Compound; Symmetry; Case; Method; Remark; Conduction-band effective mass [m_e]
UPaCs₂Se₆; Fm-3m; -; r²SCAN+rVV10; -; 2.50
Zn₃Cs₂Se₄; Ibam; -; r²SCAN+rVV10; -; 0.23
In3Al3P2As4; P3m1; -; DFT (PBEsol); -; 0.06
TaMg₂N₃; C2/c; -1.5% uniaxial deformation along [010]; DFT (PBEsol); -; 0.57
C22H10Cl4N2; P-1; at 2 GPa; SOGGA; -; 1.51
PdHoLaSe₃; P2₁/m; -; r2SCAN meta-GGA; -; 0.43
Hf₃Y₄O₁₂; P-1; -; r²SCAN-L; doubtful; 1.55
KSrFeAmO6; F-43m; -; r²SCAN+U; -; 6.20
BaTa₂O₆ (barium metatantalate); P-31m; -; r2SCAN meta-GGA; -; 5.30
B2 strontium telluride; -; -; r²SCAN+rVV10; -; 0.38
MnZrF₆·5H₂O; C2; -; r²SCAN+U+rVV10; -; 20.00
Hg₂Mg₃Se₂Te₃; Imm2; -; DFT (PBEsol); -; 0.10
PuCoPb₂O₈; P2/m; -; r2SCAN meta-GGA; -; 0.90
NbO2; I41/a; -; r2SCAN meta-GGA; -; 0.82
VK₂Te₃; P-1; -; r²SCAN+rVV10; -; 6.10
C₂₆H₂₈Cl₂CuN₄O₈; P-1; -; r²SCAN+rVV10; -; 15.00